DFT results

Sr2AgAu6Zn [C2/m] | r2SCAN meta-GGA | Au–Zn nearest-neighbor distance 2.57 angstrom | Ag–Au nearest-neighbor distance 2.74 angstrom | Sr–Au nearest-neighbor distance 3.26 angstrom
AgPdInF6 [P4_2nm] | r2SCAN meta-GGA | In–F nearest-neighbor distance 2.08 angstrom | Pd–F nearest-neighbor distance 2.18 angstrom | Ag–F nearest-neighbor distance 2.35 angstrom
Y3Ni7Si2 [R-3m] | r2SCAN meta-GGA | Ni–Si nearest-neighbor distance 2.30 angstrom | nearest-neighbour Ni–Ni distance 2.52 angstrom | Y–Ni nearest-neighbor distance 2.95 angstrom | Y–Si nearest-neighbor distance 2.95 angstrom
Ca2MgWN4 [Pmn21] | r2SCAN meta-GGA | W–N nearest-neighbor distance 1.84 angstrom | Mg–N nearest-neighbor distance 2.04 angstrom | Ca–N nearest-neighbor distance 2.28 angstrom
KRuBr5 [P-1] | r2SCAN+rVV10 | Ru–Br nearest-neighbor distance 2.43 angstrom | K–Br nearest-neighbor distance 3.30 angstrom
Y3CuZn2 [P4/mmm] | r2SCAN meta-GGA | Y–Cu nearest-neighbor distance 3.02 angstrom | Y–Zn nearest-neighbor distance 3.06 angstrom
EuCu4Al8 [I4/mmm] | r2SCAN meta-GGA | nearest-neighbour Cu–Cu distance 2.55 angstrom | Cu–Al nearest-neighbor distance 2.56 angstrom | nearest-neighbour Al–Al distance 2.67 angstrom | Eu–Al nearest-neighbor distance 3.06 angstrom
Ti4WAl3 [P4/mmm] | r2SCAN meta-GGA | Ti–Al nearest-neighbor distance 2.73 angstrom | Ti–W nearest-neighbor distance 2.73 angstrom
NaRu(CO3)2 [R-3] | r2SCAN meta-GGA | C–O nearest-neighbor distance 1.29 angstrom | Ru–O nearest-neighbor distance 2.06 angstrom | Na–O nearest-neighbor distance 2.35 angstrom
Ba2MgPd3As4 [P-4m2] | r2SCAN meta-GGA | Pd–As nearest-neighbor distance 2.55 angstrom | Mg–As nearest-neighbor distance 2.70 angstrom | Ba–As nearest-neighbor distance 3.42 angstrom
MgGeSb2 [I-42d] | r2SCAN+rVV10 | Ge–Sb nearest-neighbor distance 2.64 angstrom | Mg–Sb nearest-neighbor distance 2.81 angstrom
Mg3Au12Ga [P4/mmm] | r2SCAN meta-GGA | Mg–Au nearest-neighbor distance 2.89 angstrom | nearest-neighbour Au–Au distance 2.90 angstrom | Au–Ga nearest-neighbor distance 2.90 angstrom
PrCo5P3 [Pnma] | r2SCAN meta-GGA | Co–P nearest-neighbor distance 2.13 angstrom | Pr–P nearest-neighbor distance 2.86 angstrom
Ra4SiI4 [C2/m] | r2SCAN+rVV10 | Ra–Si nearest-neighbor distance 3.27 angstrom | Ra–I nearest-neighbor distance 3.57 angstrom
TiFeAl [Pnma] | r2SCAN meta-GGA | Fe–Al nearest-neighbor distance 2.53 angstrom | Ti–Fe nearest-neighbor distance 2.53 angstrom
Sc4Rh2PtSn [R-3m] | r2SCAN meta-GGA | Sc–Pt nearest-neighbor distance 2.73 angstrom | Sc–Rh nearest-neighbor distance 2.81 angstrom | Sc–Sn nearest-neighbor distance 2.93 angstrom
C6H7ClN2O2 [P-1] | r2SCAN+rVV10 | H–N nearest-neighbor distance 1.03 angstrom | C–H nearest-neighbor distance 1.08 angstrom | O–N nearest-neighbor distance 1.22 angstrom | nearest-neighbour C–C distance 1.38 angstrom | H–Cl nearest-neighbor distance 2.09 angstrom
Cu4ZnIn [F-43m] | r2SCAN meta-GGA | nearest-neighbour Cu–Cu distance 2.43 angstrom | Cu–In nearest-neighbor distance 2.86 angstrom | Cu–Zn nearest-neighbor distance 2.86 angstrom
TlIn5S8 [Cm] | r2SCAN meta-GGA | In–S nearest-neighbor distance 2.44 angstrom | Tl–S nearest-neighbor distance 3.24 angstrom
B2 LaZn | r2SCAN meta-GGA | La–Zn nearest-neighbor distance 3.25 angstrom
K2(SH)(SeH) [Pm] | r2SCAN meta-GGA | H–S nearest-neighbor distance 1.35 angstrom | H–Se nearest-neighbor distance 1.47 angstrom | K–S nearest-neighbor distance 3.29 angstrom
Cs2PoOF4 [Cmcm] | r2SCAN meta-GGA | Po–O nearest-neighbor distance 1.90 angstrom | Po–F nearest-neighbor distance 2.17 angstrom | Cs–F nearest-neighbor distance 2.92 angstrom
C14H11N3O2S [P-1] | r2SCAN+rVV10 | C–H nearest-neighbor distance 1.08 angstrom | nearest-neighbour N–N distance 1.27 angstrom | C–O nearest-neighbor distance 1.33 angstrom | C–N nearest-neighbor distance 1.38 angstrom | C–S nearest-neighbor distance 1.64 angstrom
rubidium orthosilicate [C2/c] | r2SCAN meta-GGA | Si–O nearest-neighbor distance 1.66 angstrom | Rb–O nearest-neighbor distance 2.71 angstrom
Cu17In2 [R-3m] | r2SCAN meta-GGA | nearest-neighbour Cu–Cu distance 2.40 angstrom | Cu–In nearest-neighbor distance 2.90 angstrom
Fe2Ni3Pt2 [C2/m] | r2SCAN meta-GGA | Fe–Ni nearest-neighbor distance 2.53 angstrom | Ni–Pt nearest-neighbor distance 2.56 angstrom
Lu4AsS3 [I4/mmm] | r2SCAN meta-GGA | Lu–S nearest-neighbor distance 2.71 angstrom | Lu–As nearest-neighbor distance 2.72 angstrom
Rh6InGa5 [Cmmm] | r2SCAN meta-GGA | Rh–Ga nearest-neighbor distance 2.58 angstrom | Rh–In nearest-neighbor distance 2.67 angstrom
Au7InGe2 [I4/mmm] | r2SCAN meta-GGA | Au–Ge nearest-neighbor distance 2.65 angstrom | nearest-neighbour Au–Au distance 2.93 angstrom | Au–In nearest-neighbor distance 2.93 angstrom
TiNbPdCu [P4mm] | r2SCAN meta-GGA | Ti–Pd nearest-neighbor distance 2.65 angstrom | Pd–Cu nearest-neighbor distance 2.66 angstrom | Nb–Cu nearest-neighbor distance 2.67 angstrom
Sr2Pd3GeSb4 [P-4m2] | r2SCAN meta-GGA | Pd–Sb nearest-neighbor distance 2.63 angstrom | Ge–Sb nearest-neighbor distance 2.77 angstrom | Sr–Pd nearest-neighbor distance 3.58 angstrom
Na3Sr2YbSb2As [Amm2] | r2SCAN+rVV10 | Na–As nearest-neighbor distance 2.96 angstrom | Yb–As nearest-neighbor distance 3.06 angstrom | Na–Sb nearest-neighbor distance 3.10 angstrom | Sr–As nearest-neighbor distance 3.29 angstrom